Calculated properties

Formula; Space group; Case; Functional; Average volume per atom [A^3/atom]
Pb₄SSe₂Te; No. 160; at 6 GPa; DFT-LDA; 25